ordered AlSe0.75S0.25 (P63mc) / r²SCAN+rVV10 with the gap of HSE06, with independent particles / n_max at 1550 nm: 2.52
CaSb2Te4 (R-3m) / r²SCAN+rVV10 with the gap of HSE06, with independent particles / n_max at 1550 nm: 4.60